Calculated properties

When Mn$_2$O$_6$Y (#162) is calculated with r2SCAN+U, the magnetic moment is 5.00 μB/formula unit.
When Ba$_2$Bi$_3$ (#71) is calculated with GGA-PBE, the magnetic moment is 0.00 μB/formula unit.
We ran r2SCAN meta-GGA on B$_5$BaC (#99) and found that its magnetic moment is 0.00 μB/formula unit.
When CsNi$_{20}$Sn$_4$Te$_8$ (#123) is calculated with r2SCAN+rVV10 (remark: the magnetic order is undecided), the magnetic moment is 2.13 μB/formula unit.
When BPO4 (F-43m) is calculated with r2SCAN meta-GGA, the magnetic moment is 0.00 μB/formula unit.
When GdAuAl4Ge2 (R-3m) is calculated with HSE06 hybrid DFT, the magnetic moment is 7.10 μB/formula unit.
When PrAu5Zn (P42/mmc) is calculated with r2SCAN meta-GGA (remark: 4f moments left out), the magnetic moment is 0.00 μB/formula unit.
When aluminum metaborate (#2) is calculated with r2SCAN meta-GGA, the magnetic moment is 0.00 μB/formula unit.
When Ta2VRh5 (Pbam) is calculated with r2SCAN meta-GGA, the magnetic moment is 0.00 μB/formula unit.
When Cr$_3$Mn$_2$Si$_9$Zn (#5) is calculated with r2SCAN meta-GGA, the magnetic moment is 0.00 μB/formula unit.
We ran r2SCAN meta-GGA on S$_5$Sm$_2$Sn (#55) (remark: 4f moments left out) and found that its magnetic moment is 0.00 μB/formula unit.
We ran GGA-PBE on HfVO4 (R-3m) (remark: another spin order may be lower) and found that its magnetic moment is 1.00 μB/formula unit.
We ran r2SCAN+U on AgFeO$_6$Se$_2$ (#33) and found that its magnetic moment is 0.00 μB/formula unit.
When GeO$_6$Zr$_2$ (#60) is calculated with r2SCAN meta-GGA, the magnetic moment is 0.00 μB/formula unit.
We ran r2SCAN meta-GGA on Cl$_4$FH$_3$K$_2$V$_2$ (#69) (remark: another spin order may be lower) and found that its magnetic moment is 4.00 μB/formula unit.
We ran r2SCAN meta-GGA on Al$_8$Nd$_3$O$_{48}$Sr$_{13}$Ta$_8$ (#82) (remark: 4f moments left out) and found that its magnetic moment is 2.18 μB/formula unit.
We ran HSEsol on Ba$_2$O$_6$SrTe (#148) and found that its magnetic moment is 0.00 μB/formula unit.
We ran r2SCAN meta-GGA on CoInSn$_2$ (#63) and found that its magnetic moment is 0.00 μB/formula unit.
When Ti3SiC2 (P63/mmc) is calculated with r2SCAN meta-GGA, the magnetic moment is 0.00 μB/formula unit.
When Mo7C2 (P-3m1) is calculated with r2SCAN meta-GGA, the magnetic moment is 0.00 μB/formula unit.
We ran r2SCAN+rVV10 on Cs4Zr9N12 (P-1) and found that its magnetic moment is 0.00 μB/formula unit.
When BiLaNdO$_2$ (#123) is calculated with HSE06 hybrid DFT (remark: another spin order may be lower), the magnetic moment is 2.80 μB/formula unit.
We ran r2SCAN+U on BH$_2$MnO$_6$P (#152) and found that its magnetic moment is 0.00 μB/formula unit.
When Ag4Fe2Sn2Se7S (Pm) is calculated with GGA-PBEsol, the magnetic moment is 0.00 μB/formula unit.
When CrKO$_3$Sr (#64) is calculated with r2SCAN meta-GGA, the magnetic moment is 0.00 μB/formula unit.
When Mn$_2$MoN (#160) is calculated with HSE06 hybrid DFT (remark: another spin order may be lower), the magnetic moment is 5.09 μB/formula unit.
When K$_4$S$_{14}$Ti$_3$ (#15) is calculated with r2SCAN+rVV10, the magnetic moment is 0.00 μB/formula unit.
We ran GGA-PBE on TiKF5 (#20) and found that its magnetic moment is 0.00 μB/formula unit.
When MnPC (Pmm2) is calculated with GGA-PBE (remark: another spin order may be lower), the magnetic moment is 2.88 μB/formula unit.
We ran r2SCAN meta-GGA on chromium germanium carbide (#59) and found that its magnetic moment is 0.00 μB/formula unit.
When Cl$_{10}$CrNi$_4$ (#2) is calculated with r2SCAN+U+rVV10 (remark: the magnetic order is undecided), the magnetic moment is 0.00 μB/formula unit.
When Cs4Fe2S5 (Cm) is calculated with GGA-PBEsol (remark: not the ground state), the magnetic moment is 7.76 μB/formula unit.